DFT results

At the r2SCAN+rVV10 shifted to the HSE06 gap level, Ca5SnTe6 (C2/m) shows a computed absorption threshold measured from the band-gap energy of 0.58 eV, a threshold energy for direct absorption of 10 per micrometer of 3.24 eV, a direct absorption coefficient at 589 nm of 0.00 per μm and a limiting efficiency of a 0.5-micrometre-thick solar cell based on the direct absorption spectrum of 5.3 %.

According to DFT-r2SCAN, La2Pt3InSn4 (P-4m2) has a ħω_p (intraband, unscreened) of 4.27 eV, a lowest principal unscreened plasma frequency of 2.84 eV, a lowest plasmon energy of 13.03 eV, a solar absorptance at zero transmittance of 45 %, a luminous transmittance T_lum for a 10 nm thin film of 24 % and a width of the photon-energy range with hyperbolic dispersion of 0.00 eV.

According to r2SCAN+U, one chromium and one strontium atom with their lattice sites swapped in SrCrSi4O10 (P4/ncc) (charge: 0) (remark: ends as another defect, in which an exchanged atom lies far from the site that it was given) has an energy required to interchange two atoms on nearby lattice sites of 2.49 eV.

According to TASK, bismuth indate (Pnma) has a computed largest gap near EF of 3.826 eV and a computed highest occupied to lowest unoccupied eigenvalue gap of 3.826 eV.

At the DFT-r2SCAN level, Sr2IrGa7 (P-4m2) shows a computed VBM–CBM gap of 0.00 eV.

At the DFT-r2SCAN level, MgZn(SO4)2 (P21/c) shows a computed minimum vertical gap between the valence and conduction bands of 5.64 eV.

According to r2SCAN with HSE06 band edges, S on O's site in beta-Ga2O3 (C2/m) (site 4i at 0.16 0 0.61, in the growth that favours it most) (remark: further charges may be stable) has a formation energy at the VBM for charge state +4 of -3.75 eV, a formation energy at the VBM for charge state +3 of -2.24 eV, a formation energy at the VBM for charge state +2 of -1.60 eV, a formation energy at the VBM for charge state +1 of 0.11 eV and a formation energy at the VBM for charge state 0 of 1.31 eV.

At the BEEF-vdW level, SrAu2O2 (I41/amd) (remark: without LO-TO splitting) shows a highest phonon wavenumber at q = 0 (without LO–TO splitting) of 511 1/cm.

At the DFT-r2SCAN level, SrPd4Sn6 (I-42m) shows a Fermi-level density of states of 0.45 per eV per atom.

According to DFT-r2SCAN, a (100) slab of Heusler Rh2CuSn (Fm-3m) (terminated by half a layer of Rh over CuSn) has a surface formation energy of 2.19 J/m2.

At the DFT-r2SCAN level, Mg8Sn2Bi (C2/m) shows a minimum Mg–Sn interatomic distance of 2.93 Å and a minimum Mg–Bi interatomic distance of 3.13 Å.

At the DFT-r2SCAN level, Sc3Ni7Al2 (R-3m) shows a Sc 3d contribution to N(EF) in states per eV per Sc atom of 0.62, a Ni 3d contribution to N(EF) in states per eV per Ni atom of 0.65 and an Al 3p contribution to N(EF) in states per eV per Al atom of 0.40.